{"formula": "tetragonal SnAu2Ti", "sg": "P4/mmm", "xc": "DFT (PBEsol)", "minimum optical phonon frequency ω_min at the Γ point (imaginary modes negative) [1/cm]": 38.97, "phonon-limited basal-plane resistivity at 300 K [μΩ-cm]": 34.54, "c-axis electron-phonon resistivity at 300 K [μΩ-cm]": 23.53, "dimensionless electron–phonon coupling λ_el-ph": 0.417, "electron MFP at 300 K [nm]": 4.352}